Crystal  Space group  Method  Remark  Result
Nb3WMo2  Imma, orthorhombic  DFT (r2SCAN)  -  unit-cell volume (24 atoms) 401.3 Å³; volume per atom 16.72 Å³
Ti3NiAl2N  Fd-3m, cubic  DFT (r2SCAN)  -  unit-cell volume 1450 Å³; number of atoms in the cell 112
Y2ScAlO6  P-6m2, hexagonal  PET-OMat-S (machine-learned potential)  -  unit-cell volume (10 atoms) 129.0 Å³
BiCuI4  P4122, tetragonal  r2SCAN+rVV10  -  unit-cell volume 888.5 Å³; number of formula units Z 4
Pb2Sn2SeS2Te  Pmmm, orthorhombic  hybrid DFT (HSE06)  -  unit-cell volume (8 atoms) 226.4 Å³; volume per atom 28.30 Å³
HgCr2S4  Fd-3m  DFT (r2SCAN)  -  unit-cell volume (Z = 8) 1091 Å³
ilmenite-type MgGeO3  R-3  optB86b-vdW  -  unit-cell volume (hexagonal axes) 296.7 Å³; number of atoms in the cell 30; volume per atom 9.890 Å³
CdI2-type germanium disulfide  -  rev-vdW-DF2  -  unit-cell volume (3 atoms) 59.58 Å³; volume per atom 19.86 Å³
Hf2CrAl3  R-3m, rhombohedral  DFT (r2SCAN)  -  unit-cell volume (hexagonal axes) 307.8 Å³; number of formula units Z 3
Mg2Hf2AsP3  Pm, monoclinic  PET-OMat-S (machine-learned potential)  -  unit-cell volume 154.7 Å³; number of formula units Z 1; volume per atom 19.33 Å³
Mn7RuO16  Cmmm, orthorhombic  r2SCAN+U  -  unit-cell volume (48 atoms) 452.6 Å³
AlMoN2  Pmma, orthorhombic  DFT (r2SCAN)  -  unit-cell volume (Z = 2) 75.45 Å³; volume per atom 9.431 Å³
ordered Ti0.75Hf0.25O2  Pm, monoclinic  DFT-PBE  -  unit-cell volume (12 atoms) 214.5 Å³
AgHg2AlTe4  I-42m  r2SCAN+rVV10  -  unit-cell volume 519.2 Å³; number of formula units Z 2; volume per atom 32.45 Å³
Ag6Ga  C2/m  SG4  -  unit-cell volume 231.1 Å³; number of atoms in the cell 14
BaHgO2  P63/mmc, hexagonal  DFT (r2SCAN)  -  unit-cell volume 375.5 Å³; number of formula units Z 4
Ag2In4BiSbS4  C222, orthorhombic  DFT (LDA)  -  unit-cell volume (24 atoms) 649.0 Å³
Sc4Pt7Ga6  Im-3m  DFT-PBEsol  -  unit-cell volume 549.1 Å³; number of formula units Z 2
CoIr5Ni3  P31m, trigonal  DFT-PBEsol  -  unit-cell volume (9 atoms) 113.3 Å³
NaSr2Pb2B3N6  Fmmm, orthorhombic  hybrid DFT (HSE06)  -  unit-cell volume (Z = 4) 862.7 Å³; volume per atom 15.41 Å³
Zr3N4 (zirconium(IV) nitride)  Fd-3m, cubic  DFT (r2SCAN)  -  unit-cell volume 763.3 Å³; number of atoms in the cell 56
Na3Ce3ThS8  R-3m, rhombohedral  r2SCAN+rVV10  -  unit-cell volume (hexagonal axes, 45 atoms) 1178 Å³
NbPt  Pmma  DFT-PBEsol  -  unit-cell volume (4 atoms) 63.50 Å³
Li2AuSn  F-43m, cubic  optB88-vdW  -  unit-cell volume 284.2 Å³; number of atoms in the cell 16
Li2AlBS4  I-4, tetragonal  DFT (r2SCAN)  -  unit-cell volume 277.8 Å³; number of atoms in the cell 16; volume per atom 17.36 Å³
TaRu2Ag  I-4m2, tetragonal  MACE-MPA-0 (machine-learned potential)  -  unit-cell volume (Z = 2) 123.4 Å³
ZnSiN2 (zinc silicon nitride)  P3m1, trigonal  MACE-MPA-0 (machine-learned potential)  -  unit-cell volume 43.43 Å³; number of atoms in the cell 4
AlHSe  P3m1, trigonal  r2SCAN+rVV10  -  unit-cell volume (3 atoms) 63.48 Å³; volume per atom 21.16 Å³
La3As2S  Immm, orthorhombic  r2SCAN+rVV10  -  unit-cell volume (Z = 2) 336.5 Å³; volume per atom 28.04 Å³
Ga2Al2PAs3  Fmm2, orthorhombic  GFN1-xTB (tight binding)  -  unit-cell volume (32 atoms) 719.1 Å³
inyoite (CaB3O3(OH)5·4H2O)  -  rev-vdW-DF2  it relaxed far from the starting structure  unit-cell volume 953.5 Å³; number of atoms in the cell 116
Se8O15  C2, monoclinic  DFT (r2SCAN)  -  unit-cell volume 722.2 Å³; number of atoms in the cell 46